First-principles data

According to DFT-r2SCAN, YSc4As5 (Immm) has a cell volume (20 atoms) of 427.8 Å³.

At the r2SCAN+rVV10 level, Zn2P2Se6 (R-3) shows a volume of the conventional unit cell (hexagonal axes, Z = 3) of 683.1 Å³ and a volume per atom of 22.77 Å³.

According to DFT-r2SCAN, Mo3Al2Si4 (C2) has a unit-cell volume (Z = 2) of 249.8 Å³ and a volume per atom of 13.88 Å³.

According to DFT-r2SCAN, NiRhSi2 (Pmc2_1) has a cell volume (Z = 2) of 102.9 Å³.

According to DFT-PBEsol, ZrAgGe2 (P4/nmm) has a conventional cell volume of 140.3 Å³ and a number of formula units Z of 2.

According to rVV10, Cu2MoCl6 (R3) has a volume of the unit cell (hexagonal axes) of 602.8 Å³ and a number of formula units Z of 3.

At the HSE06+D3(BJ) level, Sc2Si (P-3m1) shows a volume of the unit cell of 70.77 Å³ and a number of formula units Z of 1.

At the DFT-PBE level, FePt (iron platinum) (Pm-3m) (remark: not the ground state) shows a unit cell volume of 28.53 Å³ and a number of formula units Z of 1.

At the DFT-PBE level, Cs2RbGe3I9 (P-3m1) shows a cell volume (15 atoms) of 643.4 Å³.

According to PET-OMat-S (machine-learned potential), Zr3NbSi2C2 (P3m1) has a unit cell volume of 125.4 Å³ and a number of atoms in the cell of 8.

At the DFT-r2SCAN level, NaGaS2 (I4/mcm) shows a volume of the unit cell of 322.2 Å³, a number of formula units Z of 4 and a volume per atom of 20.14 Å³.

According to PET-MAD-S 1.6 (machine-learned potential), WAlO4 (Imm2) has a volume of the conventional unit cell (Z = 8) of 483.5 Å³.

According to MACE-MPA-0+D3(BJ) (machine-learned potential), SnSiO4 (P6_3mc) has a cell volume of 273.1 Å³ and a number of formula units Z of 2.

According to rev-vdW-DF2, SeS (selenium monosulfide) (P4/mmm) has a cell volume V of 40.36 Å³ and a number of atoms in the cell of 2.

According to BEEF-vdW, LiCdAs (R-3m) has a cell volume (hexagonal axes, 18 atoms) of 421.0 Å³.

According to DFT-r2SCAN, Sc2Rh7Zn7 (R-3m) has a unit cell volume (hexagonal axes) of 675.4 Å³ and a number of formula units Z of 3.